Calculations on P2TeO6F2 (space group P-3) with r2SCAN+rVV10 yield a shear modulus of elasticity of 17.1 GPa, a modulus of elasticity of 41.8 GPa, a ν of 0.22, a density ρ of 3.48 g/cm^3, a bulk modulus of 24.3 GPa and a universal anisotropy factor AU of 1.4.
With r2SCAN+rVV10, we obtain for the MoO2(100)/Al(111) interface a separation between the metal and substrate slabs of 1.34 Å.